With r²SCAN, we obtain for hexagonal NaNbSeS (P63mc) a rms displacement along one axis at 0 K (Na) of 0.066 Å, a rms displacement along one axis at 0 K (Nb) of 0.033 Å, a rms displacement along one axis at 0 K (Se) of 0.038 Å and a rms displacement along one axis at 0 K (S) of 0.046 Å.

With r2SCAN+rVV10, we obtain for tetragonal SrGaAlTe4 (P4/nbm) a calculated least direct gap of 1.21 eV and a calculated band gap with spin-orbit coupling of 1.00 eV.